r²SCAN+rVV10 run on Zn3Mo2O9 (001) [P2_1/m] with an Ir2P (111) [Fm-3m] overlayer (remark: this method failed a lab check: work of separation) finished: work of separation = 1.07 J/m²
r²SCAN+rVV10 run on P42/mnm V8N(100) on Fm-3m GeTe(100) (remark: this method failed a lab check: work of separation) finished: work of separation = 3.44 J/m²
r²SCAN+rVV10 run on R-3m Ba2NF(10-14) on Ibam SiS2(010) finished: work of separation = 0.33 J/m², shortest distance across = 3.44 Å, interface dipole = -1.21 eV
r²SCAN+rVV10 run on AlN (11-20) [P6_3mc] with a HfSe3 (001) [P2_1/m] overlayer finished: work of separation = 0.39 J/m², shortest distance across = 2.88 Å, interface dipole = -0.66 eV
r²SCAN+rVV10 run on Ca3SiO (110) [Pnma] with a ZnO (0001)B [P6_3mc] overlayer, coincidence cell 2 finished: work of separation = 2.28 J/m², shortest distance across = 1.82 Å
r²SCAN+rVV10 run on Ti4O5 (001) [I4/m] with a W (100) [Im-3m] overlayer finished: work of separation = 3.36 J/m², shortest distance across = 2.08 Å
r²SCAN+rVV10 run on MoTe2 (0001) [P6_3/mmc] with an AlSb (110) [F-43m] overlayer, coincidence cell 2 finished: work of separation = 0.222 J/m², shortest distance across = 3.70 Å, interface dipole = -0.0352 eV
r²SCAN+rVV10 run on Ga2Te5 (101) [I4/m] with a RbNdS2 (10-11) [R-3m] overlayer finished: work of separation = 0.339 J/m², shortest distance across = 2.31 Å, interface dipole = -1.34 eV
r²SCAN+rVV10 run on CoAl(110) on Ti-ended TiB2(0001) (aluminium diboride structure) finished: work of separation = 4.92 J/m², work of adhesion (at most twice the metal's surface energy) = 4.92 J/m², contact angle = 33 degrees, spacing = 2.22 Å
r²SCAN+rVV10 run on F-43m BP(110) on P42/mnm SnO2(110) finished: work of separation = 1.72 J/m², shortest distance across = 1.39 Å, interface dipole = -0.65 eV
r²SCAN+rVV10 run on SrO (100) [Fm-3m] with a RuAl (100) [Pm-3m] overlayer (remark: this method failed a lab check: work of separation) finished: work of separation = 1.44 J/m²
r²SCAN+rVV10 run on BaTiO3 (11-20) [R3m] with a GaN (110) [F-43m] overlayer finished: work of separation = 1.28 J/m², shortest distance across = 1.91 Å, interface dipole = 1.43 eV
r²SCAN+rVV10 run on Cu (100) [Fm-3m] with a TbHg (110) [Pm-3m] overlayer, coincidence cell 3 finished: work of separation = 2.62 J/m², shortest distance across = 2.68 Å, contact potential = -0.918 eV
r²SCAN+rVV10 run on InGaSb2 (112) [P-4m2] [zincblende (110)] with a CaSc2O4 (001) [Pnma] overlayer finished: work of separation = 0.64 J/m², shortest distance across = 2.21 Å, interface dipole = -0.72 eV
r²SCAN+rVV10 run on C2/m CuAl(001) on P63/mmc ScTe(10-13) finished: work of separation = 2.22 J/m², shortest distance across = 2.51 Å, contact potential = 1.41 eV
r²SCAN+rVV10 run on CoSi (110) [P2_13] with a Cu (110) [Fm-3m] overlayer finished: work of separation = 3.26 J/m², shortest distance across = 2.29 Å, contact potential = -0.56 eV
r²SCAN+rVV10 run on Cu (100) [Fm-3m] with a ScS (100) [Fm-3m] overlayer finished: work of separation = 1.56 J/m², shortest distance across = 2.86 Å, contact potential = -1.76 eV
r²SCAN+rVV10 run on SrMg2N2 (0001) [P-3m1] with a MgO2H2 (0001) [P-3m1] overlayer finished: work of separation = 1.38 J/m², shortest distance across = 1.03 Å, interface dipole = -1.59 eV
r²SCAN+rVV10 run on MoS2 (0001) [R3m] with a TaIr3 (111) [Pm-3m] overlayer (remark: this method failed a lab check: work of separation) finished: work of separation = 1.54 J/m²
r²SCAN+rVV10 run on B (10-11) [R-3m] with a V2C (010) [Pbcn] overlayer (remark: this method failed a lab check: work of separation) finished: work of separation = 5.00 J/m²
r²SCAN+rVV10 run on CoAl(110) on LiCl(110) (rock salt structure) (remark: this method failed a lab check: a work of adhesion's change between two substrates) finished: work of separation = 0.52 J/m², work of adhesion (at most twice the metal's surface energy) = 0.52 J/m², contact angle = 144 degrees
r²SCAN+rVV10 run on CsPbF3 (100) [Pm-3m] with an Ag2BaGeS4 (001) [I-42m] overlayer finished: work of separation = 0.46 J/m², shortest distance across = 2.57 Å, interface dipole = 1.50 eV
r²SCAN+rVV10 run on SrAgP (10-14) [P6_3/mmc] with an InTe (100) [Fm-3m] overlayer, coincidence cell 2 (remark: this method failed a lab check: work of separation) finished: work of separation = 0.946 J/m²
r²SCAN+rVV10 run on Si (100) [Fd-3m] with a K2PdCl4 (111) [P4/mmm] overlayer finished: work of separation = 1.26 J/m², shortest distance across = 2.11 Å, interface dipole = -0.0731 eV